Simulation summary

compound & space group & case & functional & result \\
\hline
Ta$_6$Nb$_3$Au & P2$_1$/m & - & r²SCAN & density of electronic states at ε$_F$ 0.85 per eV per atom \\
Rb$_3$LiMn$_2$Cl$_8$ & P$\bar{3}$m1 & - & r²SCAN+U+rVV10 & calculated E$_g$ 4.60 eV \\
Ho$_7$Co$_6$Sn$_{23}$ & P$\bar{3}$m1 & - & r²SCAN & imaginary dielectric function ε$_2$ (interband only) at 0.5 eV 58; imaginary dielectric function ε$_2$ (interband only) at 0.75 eV 47; imaginary dielectric function ε$_2$ (interband only) at 1 eV 39; imaginary dielectric function ε$_2$ (interband only) at 1.25 eV 39; imaginary dielectric function ε$_2$ (interband only) at 1.5 eV 40; imaginary dielectric function ε$_2$ (interband only) at 2 eV 30 \\
NaYP2S6 & P-1 & - & r²SCAN & hole effective mass in the Fröhlich model 2.0 m_e; electron effective mass in the Fröhlich model 1.2 m_e \\
Heusler Pd$_2$HfAl & Fm$\bar{3}$m & - & r²SCAN & unscreened Drude plasma energy 4.88 eV; lowest bulk plasmon energy 13.77 eV; −Re(ε)/Im(ε) at a wavelength of 633 nm 0.53; total solar absorptance of an opaque surface 44 %; visible light transmission (VLT) through a 10 nm film 49 %; mean imaginary part of the interband dielectric function from 800 to 2500 nm 30 \\
Ca$_2$HfNbSe$_6$ & P4/mmm & - & HSE06 & calculated E$_g$ 0.00 eV \\
ZnInGaO4 & R3m & Mg on In's site, in the growth that favours it most & r²SCAN with HSE06 band edges & defect formation energy of the 0 charge state for E$_F$ at the valence band edge 2.02 eV; defect formation energy of the -1 charge state for E$_F$ at the valence band edge 2.62 eV \\
Hf$_2$ZrSe$_6$ & R$\bar{3}$ & - & rVV10 & softest optical mode frequency at q = 0 (negative if unstable) 50.78 cm⁻¹ \\